Simulation summary

r2SCAN+rVV10 predicts that a random substitutional alloy of SnSeTe (Te content 62.5%) (Pnma) has a formation energy per atom of -0.3 eV/atom.
HSE06 with spin–orbit coupling predicts that holes in In2GeS4 (Pnma) has a thermoelectric power (TEP) at room temperature with doping of 1e+18 per cubic centimetre of 496 μV K⁻¹, a thermoelectric power (TEP) at room temperature with doping of 1e+19 per cubic centimetre of 302 μV K⁻¹, a thermoelectric power (TEP) at room temperature with doping of 1e+20 per cubic centimetre of 141 μV K⁻¹ and a thermoelectric power (TEP) at room temperature with doping of 1e+21 per cubic centimetre of 32 μV K⁻¹.
PBEsol predicts that aluminum monoxycarbide (Al2CO) (I-42d) has a static relative permittivity of 12.
r2SCAN gives Sc6Bi3As2Te (C2/m) an electron occupation of the 5p subshell per tellurium atom of 4.7 and a centroid of the occupied Te 5p PDOS (EF = 0) of -4.32 eV.
r2SCAN predicts that intermetallic PaSc3Ru3 (R3m) has an unscreened Drude plasma energy of 1.50 eV, a smallest principal value of unscreened ħω_p of 1.41 eV, a lowest bulk plasmon energy of 13.48 eV, a solar absorptance αs (opaque) of 45 %, a luminous transmittance T_lum for a 10 nm thin film of 17 % and a spectral width of the indefinite-permittivity range of 0.00 eV.
rVV10 gives bismuth selenoiodide (BiSeI) (C2/m) a lowest zone-center optical phonon frequency (negative if imaginary) of 34.40 cm⁻¹.
HSE06 with spin–orbit coupling predicts that Rb2PdI2Br4 (I4/mmm) has an undoped Seebeck coefficient at 600 K in the density-of-states scattering model of -730 μV K⁻¹ and an undoped Seebeck coefficient at 900 K in the density-of-states scattering model of -518 μV K⁻¹.
PBEsol predicts that CoPdGe4 (R-3m) (-1% biaxial strain in the (0001) plane) has a density of states N(E) averaged over approximately EF ± 0.2 eV of 0.358 states/eV per atom, a total energy per atom referenced to zero strain of 1.409 meV atom⁻¹ and an average in-plane normal stress (+ tensile, − compressive) of -1.073 GPa.